{"compound": "Li3Ni3O3F5", "space_group": "Cm", "method": "r2SCAN+U", "valence band effective density of states N_v at 300 K [cm^-3]": 7.7e+19, "splitting between the top valence band and the next same-spin band [eV]": 0.78, "E_VBM − E_VBM(opposite spin) [eV]": 0.78}
{"compound": "Fr₂RbCmCl₆", "space_group": "Fm3̄m, #225", "method": "r2SCAN+rVV10", "valence band effective density of states N_v at 300 K [cm^-3]": 4.1e+20, "splitting between the top valence band and the next same-spin band [eV]": 0.00, "E_VBM − E_VBM(opposite spin) [eV]": 0.69}
{"compound": "Cs₂TaI₆", "space_group": "Fm3̄m, #225", "method": "r2SCAN+rVV10", "valence band effective density of states N_v at 300 K [cm^-3]": 2.6e+20, "splitting between the top valence band and the next same-spin band [eV]": 1.30, "E_VBM − E_VBM(opposite spin) [eV]": 1.26}
{"compound": "Co₁₀Ge₃O₁₆", "space_group": "R3̄m, #166", "method": "r2SCAN+U", "valence band effective density of states N_v at 300 K [cm^-3]": 2.2e+20, "splitting between the top valence band and the next same-spin band [eV]": 0.03, "E_VBM − E_VBM(opposite spin) [eV]": 0.06}